DFT results

Formula	Space group	Functional	Result
Mg2AuBi	P4/mmm	r2SCAN meta-GGA	mean Bader basin volume (Mg) 7.0 Å³; mean Bader basin volume (Au) 35.0 Å³; mean Bader basin volume (Bi) 39.3 Å³
orthorhombic BNi2O4	#62	r2SCAN+U	mean Bader basin volume (Ni) 8.2 Å³; mean Bader basin volume (B) 1.5 Å³; mean Bader basin volume (O) 11.4 Å³
matlockite-type BaFI	-	r2SCAN+rVV10	mean Bader basin volume (Ba) 25.2 Å³; mean Bader basin volume (I) 45.6 Å³; mean Bader basin volume (F) 14.6 Å³
tetragonal ordered W0.4Mo0.6	#139	r2SCAN meta-GGA	mean Bader basin volume (W) 16.6 Å³; mean Bader basin volume (Mo) 15.2 Å³
tetragonal Bi3InRh4Sr2	#115	r2SCAN meta-GGA	mean Bader basin volume (Sr) 19.5 Å³; mean Bader basin volume (Rh) 23.7 Å³; mean Bader basin volume (In) 21.4 Å³; mean Bader basin volume (Bi) 26.6 Å³
monoclinic AlCl4HgTl	#12	r2SCAN+rVV10	mean Bader basin volume (Tl) 31.7 Å³; mean Bader basin volume (Hg) 41.5 Å³; mean Bader basin volume (Al) 4.5 Å³; mean Bader basin volume (Cl) 35.0 Å³
monoclinic ordered NaHg0.5Cd0.5F3	#14	r2SCAN meta-GGA	mean Bader basin volume (Na) 8.6 Å³; mean Bader basin volume (Hg) 18.8 Å³; mean Bader basin volume (Cd) 14.3 Å³; mean Bader basin volume (F) 15.5 Å³
orthorhombic B3H15NY	#36	r2SCAN+rVV10	mean Bader basin volume (N) 17.0 Å³; mean Bader basin volume (H) 8.6 Å³; mean Bader basin volume (Y) 13.2 Å³; mean Bader basin volume (B) 3.7 Å³
C7H10N2O6	P21	r2SCAN+rVV10	mean Bader basin volume (C) 7.3 Å³; mean Bader basin volume (H) 3.7 Å³; mean Bader basin volume (O) 16.2 Å³; mean Bader basin volume (N) 13.6 Å³
orthorhombic CuK3Sn4	#59	r2SCAN meta-GGA	mean Bader basin volume (K) 25.2 Å³; mean Bader basin volume (Cu) 23.0 Å³; mean Bader basin volume (Sn) 46.2 Å³
CoPtTeO6	P42nm	r2SCAN+U	mean Bader basin volume (Co) 8.5 Å³; mean Bader basin volume (Pt) 12.5 Å³; mean Bader basin volume (Te) 9.1 Å³; mean Bader basin volume (O) 11.4 Å³
monoclinic Cu2MnPd6	#12	r2SCAN meta-GGA	mean Bader basin volume (Mn) 10.7 Å³; mean Bader basin volume (Pd) 15.7 Å³; mean Bader basin volume (Cu) 11.6 Å³
monoclinic C3Si3W2Y4	#15	r2SCAN meta-GGA	mean Bader basin volume (Y) 14.6 Å³; mean Bader basin volume (W) 15.6 Å³; mean Bader basin volume (Si) 22.9 Å³; mean Bader basin volume (C) 14.1 Å³
orthorhombic Hf2N3Ti	#71	r2SCAN meta-GGA	mean Bader basin volume (Hf) 10.6 Å³; mean Bader basin volume (Ti) 8.8 Å³; mean Bader basin volume (N) 12.1 Å³
tetragonal In3Ni12Ta	#123	r2SCAN meta-GGA	mean Bader basin volume (Ta) 12.4 Å³; mean Bader basin volume (Ni) 12.0 Å³; mean Bader basin volume (In) 14.1 Å³
orthorhombic AuPt8	#71	r2SCAN meta-GGA	mean Bader basin volume (Pt) 15.5 Å³; mean Bader basin volume (Au) 15.4 Å³
monoclinic C5H8N6O	#14	r2SCAN+rVV10	mean Bader basin volume (C) 8.0 Å³; mean Bader basin volume (H) 2.9 Å³; mean Bader basin volume (O) 17.0 Å³; mean Bader basin volume (N) 18.0 Å³
monoclinic B2PdRh3	#12	r2SCAN meta-GGA	mean Bader basin volume (Rh) 14.8 Å³; mean Bader basin volume (Pd) 15.8 Å³; mean Bader basin volume (B) 6.4 Å³
monoclinic Li3NiO8P2	#12	r2SCAN+U	mean Bader basin volume (Li) 3.1 Å³; mean Bader basin volume (Ni) 8.1 Å³; mean Bader basin volume (P) 2.8 Å³; mean Bader basin volume (O) 13.7 Å³
CsInF4	Pbcm	r2SCAN meta-GGA	mean Bader basin volume (Cs) 34.7 Å³; mean Bader basin volume (In) 11.3 Å³; mean Bader basin volume (F) 16.4 Å³
monoclinic LuO6RhSr2	#14	r2SCAN meta-GGA	mean Bader basin volume (Sr) 16.3 Å³; mean Bader basin volume (Lu) 11.1 Å³; mean Bader basin volume (Rh) 10.0 Å³; mean Bader basin volume (O) 13.2 Å³
tetragonal Co5Mn4Zn	#123	r2SCAN meta-GGA	mean Bader basin volume (Mn) 10.5 Å³; mean Bader basin volume (Co) 12.3 Å³; mean Bader basin volume (Zn) 11.4 Å³
monoclinic CaFeLaO6V	#7	r2SCAN+U	mean Bader basin volume (Ca) 11.5 Å³; mean Bader basin volume (La) 17.0 Å³; mean Bader basin volume (Fe) 7.3 Å³; mean Bader basin volume (V) 6.7 Å³; mean Bader basin volume (O) 12.1 Å³
C6H12N2O8	P21/c	r2SCAN+rVV10	mean Bader basin volume (C) 5.9 Å³; mean Bader basin volume (H) 3.3 Å³; mean Bader basin volume (O) 16.6 Å³; mean Bader basin volume (N) 12.7 Å³